Computed values

formula	symmetry	functional	result
rocksalt HfN	-	r2SCAN	unit cell volume 92.66 Å³; number of formula units Z 4
Ba-Ca-Mg compound BaCa₄Mg	No. 123	r2SCAN	unit-cell volume 256.7 Å³; number of atoms in the cell 6